First-principles data

delafossite CoPdO₂ was studied in r2SCAN+U, where its net moment per formula unit equals 0.00 μB.
Co5Ni2 (space group C2/m) was studied in r2SCAN meta-GGA, where its total spin moment equals 10.35 μB per formula unit.
Within r2SCAN+rVV10, Tl₂Hg₂ZnS₄ (space group Ibam) is found to have a magnetic moment of 0.00 μB per formula unit.
Ba₂CuPdO₄ (space group C2/m) was studied in r2SCAN+rVV10, where its magnetic moment equals 0.00 μB per formula unit.
trigonal Ge₂Sb₂Te₅ was studied in r2SCAN+rVV10, where its total magnetic moment per formula unit equals 0.00 μB.
Fr₂O (space group Fm-3m) was studied in r2SCAN+rVV10, where its total magnetic moment equals 0.00 μB per formula unit.
Within r2SCAN meta-GGA, LiHoTe₂ (space group R-3m) (remark: 4f moments left out) is found to have a total magnetic moment of 0.00 μB per formula unit.
Within r2SCAN meta-GGA, FeTiTe (space group F-43m) is found to have a total spin moment per formula unit of 0.00 μB.
Within r2SCAN meta-GGA, Cu₁₁Mg₃Al₁₉Te₃₇ (space group P1) is found to have a magnetic moment of 0.00 μB/formula unit.
Within DFT (PBE), A15 Mo₃Al (space group Pm-3n) is found to have a magnetic moment of 0.00 μB per formula unit.
BaTa₈O₁₄ (space group Pbam) was studied in r2SCAN meta-GGA, where its total spin moment per formula unit equals 0.00 μB.
Rb₂Nb₃Tc₃Te₆ (space group P-6) was studied in r2SCAN meta-GGA, where its net moment equals 0.00 μB/formula unit.